DFT results

Crystal & Functional & Remark & Density ρ [g/cm3] \\
\hline
amorphous Ni38Co30Fe20B12 & r²SCAN & a learned potential made the glass; some cells are partly ordered & 8.35 \\